Compound, Space group, Case, Functional, Remark, Result
SrI2 (strontium iodide), "Pbca, #61", "chlorine-on-iodine substitution (ClI) (3-fold site), 1/16 substitution", PBEsol, -, substitution energy -0.77 eV
GaTiV2O6 (gallium titanium vanadium oxide), "R3, #146", -, r²SCAN+U, -, electron eff. mass (ab plane) 4.3 m_e; electron m* (∥ c) 44 m_e
TbNi4Si (terbium nickel silicide), "Cmmm, #65", -, r2SCAN, -, plasma frequency ωp 4.5 eV; square root of the mean-square Fermi velocity 0.42 ×10⁶ m/s; ω_log 20 meV; coupling-weighted RMS phonon energy 24 meV; product λ⟨ω²⟩ of electron-phonon coupling strength and mean-square phonon energy 160 meV²; phonon energy ħω where cumulative λ(ω) reaches λ/2 19 meV
LiSi2N3, "Cmc21, #36", "nitrogen vacancy (VN), 4a site at (0, 0.23, 0.57)", DD-RSH-CAM, further charges may be stable, (+3/+1) charge transition level above the VBM 1.01 eV; (+3/+1) charge transition level below the CBM 6.65 eV; (+1/0) charge transition level above the VBM 4.57 eV; (+1/0) charge transition level below the CBM 3.09 eV; (0/-1) charge transition level above the VBM 5.05 eV; (0/-1) charge transition level below the CBM 2.61 eV
intermetallic Ag2AuIn, "I4/mmm, #139", -, r2SCAN, -, ratio of the second-largest to the largest principal plasma energy 1; planar-surface αs 17 %; luminous transmittance in daylight (10 nm film) 26 %; −Re(ε)/Im(ε) at a wavelength of 350 nm 0.78; optical reflectivity at a wavelength of 350 nm 53 %; ΔR between polarizations at 350 nm 24 points
LiAuGa2Te4, I-4, -, HSE06, -, theoretical bandgap 1.50 eV
MoO3-II, -, +1.5% uniaxial strain parallel to [001], optB88-vdW, -, minimum optical phonon frequency ω_min at the Γ point (imaginary modes negative) 83.73 cm⁻¹
intermetallic MgNiSn2, "Cmcm, #63", -, r2SCAN, -, density of states at the Fermi level with spin-orbit coupling 0.37 per eV per atom
Cd2InSbO6, R3, "+2.25% uniaxial strain along [0001], other dimensions held", r2SCAN, -, theoretical smallest direct gap 1.220 eV
RbRh(PO4)2, "C2/m, #12", -, r²SCAN shifted to the HSE06 gap, -, long-wavelength limit of the optical refractive index n∞ 2.82; ε∞ 7.94; real part of the complex refractive index at 589 nm 0.79; optical birefringence (λ → ∞) 0.829; birefringence at 589 nm 0.637; direct absorption edge (α = 1 μm⁻¹) 1.09 eV
CrMnP2 (chromium manganese phosphide), "Pmn21, #31", -, r2SCAN, -, net spin moment 0.25 Bohr magnetons per atom
NaCu4S4, P-3m1, -, r2SCAN, -, mean atoms-in-molecules (AIM) charge on Na 0.86 e; mean atoms-in-molecules (AIM) charge on Cu 0.50 e; mean atoms-in-molecules (AIM) charge on S -0.72 e
Mg2ZnCrN4 (magnesium zinc chromium nitride), "I-42m, #121", -, r2SCAN, -, shear modulus 67.0 GPa; modulus of elasticity 174 GPa; Poisson coefficient 0.30; crystallographic density Dx 3.93 g/cc; B 146 GPa; universal anisotropic index 0.39
intermetallic SrBi3, "Pm-3m, #221", -, PBEsol + SOC, -, phonon energy at which the cumulative resistivity at 77 K reaches 50% of its total 5.3 meV
Ba2NiPdO5, C2/c, -, r²SCAN+U, -, formation enthalpy -1.86 eV atom⁻¹
"Pd4Se (110) covered by TiAl3 (001), lattice match 3", -, -, r²SCAN+rVV10, -, interfacial work of separation 4.62 J/m^2; shortest film–substrate distance 2.41 Å; ΔΦ (TiAl3 relative to Pd4Se) -0.481 eV